We ran MACE-MPA-0 (machine-learned potential) on MnKP (#129) (remark: not the ground state) and found that its conventional cell volume is 154.4 Å³ and its number of atoms in the cell is 6.
When NiIrPd₂Ge₂ (#187) is calculated with MACE-MPA-0 (machine-learned potential), the conventional cell volume (6 atoms) is 85.95 Å³.
We ran GGA-PBEsol on La4Tl2O (I4/mmm) and found that its conventional cell volume is 402.2 Å³ and its number of formula units Z is 2.
We ran PBEsol+D3(BJ) on AgAlSe2 (P3m1) and found that its conventional cell volume (Z = 1) is 80.60 Å³.
When FeCo2Pd6 (P-31m) is calculated with r²SCAN, the conventional cell volume is 125.6 Å³ and the number of atoms in the cell is 9.
When rhombohedral bismuth(III) telluride is calculated with GFN1-xTB (tight binding), the conventional cell volume (hexagonal axes, 15 atoms) is 453.4 Å³.
When BiCoTeO6 (P-31c) is calculated with r²SCAN, the conventional cell volume is 223.2 Å³ and the number of formula units Z is 2.
When Na4MoN2S2 (P-1) is calculated with r²SCAN, the conventional cell volume is 363.3 Å³, the number of formula units Z is 2 and the volume per atom is 20.18 Å³.
We ran r²SCAN on Li₃RbO₂ (#12) and found that its conventional cell volume is 285.8 Å³ and its number of atoms in the cell is 24.
When KCsO₂ (#15) is calculated with MACE-MPA-0 (machine-learned potential), the conventional cell volume is 393.5 Å³ and the number of atoms in the cell is 16.
When Nb₃TaC₂Se₄ (#8) is calculated with r2SCAN+D3(BJ), the conventional cell volume (20 atoms) is 346.1 Å³.
We ran LAK on Ti₃VC₄ (#65) and found that its conventional cell volume is 160.2 Å³, its number of atoms in the cell is 16 and its volume per atom is 10.01 Å³.
We ran GGA-PBE on CaBeF₄ (calcium fluoroberyllate) (#63) and found that its conventional cell volume (24 atoms) is 300.2 Å³ and its volume per atom is 12.51 Å³.
We ran r²SCAN on Al₁₇Sc₃Ca₄₆ (#1) and found that its conventional cell volume is 2108 Å³ and its number of atoms in the cell is 66.
We ran PET-OMat-S (machine-learned potential) on Zn₅SSe₄ (#82) and found that its conventional cell volume is 457.9 Å³, its number of formula units Z is 2 and its volume per atom is 22.90 Å³.
We ran r2SCAN+rVV10 on KSbP2S6 (P21) and found that its conventional cell volume (Z = 2) is 479.4 Å³ and its volume per atom is 23.97 Å³.
We ran GGA-PBEsol on Cd₇Mg₂Ca₂ (#72) and found that its conventional cell volume (44 atoms) is 1023 Å³.
When HfFe₄Si₃ (#123) is calculated with GGA-PBEsol, the conventional cell volume is 90.70 Å³ and the number of atoms in the cell is 8.
We ran HSE on Ti₇Ga₈PbO₂₈ (#1) and found that its conventional cell volume is 554.8 Å³, its number of atoms in the cell is 44 and its volume per atom is 12.61 Å³.
When Zn₅Zr₄Hf (#123) is calculated with r²SCAN, the conventional cell volume (10 atoms) is 182.0 Å³ and the volume per atom is 18.20 Å³.
We ran HSE on Ni₄Ti₃ (#139) and found that its conventional cell volume is 181.2 Å³ and its number of atoms in the cell is 14.
When BiMg₂K₃O₆ (#12) is calculated with HSE, the conventional cell volume (Z = 2) is 326.8 Å³.
When Ga₂BaH₂ (#164) is calculated with PET-OMAD-S (machine-learned potential), the conventional cell volume (5 atoms) is 83.88 Å³.
When MnIr (#123) is calculated with GGA-PBEsol (remark: not the ground state), the conventional cell volume is 24.85 Å³ and the number of formula units Z is 1.
When Zn₄PbSeTe₄ (#160) is calculated with GGA-PBEsol, the conventional cell volume (hexagonal axes, Z = 3) is 884.6 Å³ and the volume per atom is 29.49 Å³.
We ran PET-OMat-S (machine-learned potential) on InMn₃C (#221) and found that its conventional cell volume (5 atoms) is 60.15 Å³ and its volume per atom is 12.03 Å³.
When Au3PdSn4 (P2/m) is calculated with PET-OMat-S (machine-learned potential), the conventional cell volume (8 atoms) is 184.4 Å³ and the volume per atom is 23.05 Å³.
When Hg2SSe (Cm) is calculated with Stillinger-Weber (force field), the conventional cell volume is 425.2 Å³ and the number of atoms in the cell is 16.
When rock-salt TiN (Fm-3m) is calculated with r²SCAN, the conventional cell volume is 76.20 Å³, the number of atoms in the cell is 8 and the volume per atom is 9.524 Å³.
We ran vdW-DF-C09 on Ga₅CuY (#123) and found that its conventional cell volume is 125.4 Å³ and its number of formula units Z is 1.
We ran r²SCAN on Tl₂Ti₃B₄ (#164) and found that its conventional cell volume is 116.5 Å³ and its number of atoms in the cell is 9.
We ran r2SCAN+rVV10 on RuBr₃Cl (#63) and found that its conventional cell volume is 525.4 Å³, its number of formula units Z is 4 and its volume per atom is 26.27 Å³.